r²SCAN run on Mg4NiCu [P6_222] (remark: metallic, and in good metals electrons carry most of the heat) finished: bulk/shear modulus ratio = 2.02, longitudinal sound velocity = 5.58 km s⁻¹, shear-wave speed c_s = 3.05 km s⁻¹, mean sound velocity v_m = 3.40 km s⁻¹, θ_D = 392 K, amorphous limit of the lattice thermal conductivity = 0.98 W m⁻¹ K⁻¹
r²SCAN run on TiTa2Mo [Immm] (remark: metallic, and in good metals electrons carry most of the heat) finished: bulk/shear modulus ratio = 2.54, longitudinal sound velocity = 4.81 km s⁻¹, shear-wave speed c_s = 2.44 km s⁻¹, mean sound velocity v_m = 2.74 km s⁻¹, θ_D = 317 K, amorphous limit of the lattice thermal conductivity = 0.81 W m⁻¹ K⁻¹